* Mg<sub>2</sub>ZrSn (P4/mmm), (111) facet: r²SCAN surface energy 1.07 J/m²